Simulation summary

* Cd1 Cl6 Hf1 (R3), free-standing 2D crystal, 1 monolayer: PBE+D3(BJ) cleavage energy 0.17 J/m^2